[r²SCAN] Mg2Rh3Sn2 (R-3m): interband ε2 (0.5 eV) = 39, interband ε2 (0.75 eV) = 15, interband ε2 (1 eV) = 20, interband ε2 (1.25 eV) = 21, interband ε2 (1.5 eV) = 17, interband ε2 (2 eV) = 15
[HSE] AgSi₂BO₆ (C2/c, monoclinic): calculated band gap = 4.55 eV
[r²SCAN] Nb3V2Si3 (P63/mcm): interband ε2 (3 eV) = 18, interband ε2 (5 eV) = 8.7
[r²SCAN] Fe₃In₂S₂ (R3̄m, rhombohedral): states at the Fermi level = 0.54 per eV per atom
[r²SCAN+rVV10] Cs2LaGaCl6 (Fm-3m): energy above hull = 117 meV/atom, cohesive energy = 3.88 eV/atom, density = 3.24 g/cm³
[r²SCAN] Co₂Al₂Si (C2/m, monoclinic): density of states within about 0.4 eV of the Fermi level = 0.561 states/eV per atom
[r²SCAN] SrC₂ (C2/m, monoclinic): magnetic moment = 0.00 μB per atom
[r²SCAN+rVV10] Fm-3m Al(110) on Pmn21 AgCd2GaS4(100) (remark: this method failed a lab check: work of separation): work of separation = 0.961 J/m²